Calculations on the Hf-Ti-Ir compound Hf3TiIr6 in Amm2, orthorhombic with DFT (LDA) yield a near-Fermi-level density of states (DOS, window half-width ≈ 0.2 eV) of 0.781 states/eV per atom.